Simulation summary

| formula | symmetry | theory | remark | result |
|---|---|---|---|---|
| tetragonal ScNO4 | I4_1/amd | DFT-LDA | - | unit cell volume 218.3 Å³; number of formula units Z 4; volume per atom 9.098 Å³ |
| orthorhombic In2Ga4PAs5 | Pmm2 | SevenNet-l3i5+D3(BJ) (machine-learned potential) | - | unit cell volume 289.9 Å³; number of formula units Z 1 |
| hexagonal YbMg2 | P6_3/mmc | DFT (PBEsol) | - | unit cell volume 326.8 Å³; number of atoms in the cell 12 |
| Al4C2Si | R3m | PET-MAD-S 1.6 (machine-learned potential) | doubtful: it relaxed to a cell whose proportions differ from the given one's by over 8% | unit cell volume (hexagonal axes) 287.2 Å³; number of atoms in the cell 21 |